Crystal; Space group; Theory; Field gradient Vzz (K) [×10²¹ V/m²]; Field gradient's asymmetry (K); Quadrupole coupling size (K) [MHz]; Highest NQR line (K) [MHz]; Field gradient Vzz (Po) [×10²¹ V/m²]; Field gradient's asymmetry (Po)
K2PoCl8; #12; r2SCAN+rVV10; 1.19; 0.64; 1.74; 0.927; -2.38; 0.13